First-principles data

## ordered Cd<sub>0.75</sub>Hg<sub>0.25</sub>S<sub>0.5</sub>Se<sub>0.5</sub> (space group R3m), biaxial ε<sub>∥</sub> = +1.6%, (11-20) plane
Stillinger-Weber (force field) results
atomic volume: 26.8 Å^3/atom

## C<sub>16</sub>H<sub>19</sub>NO<sub>3</sub>S (space group P2<sub>1</sub>)
r2SCAN+rVV10 results
atomic volume: 8.8 Å^3/atom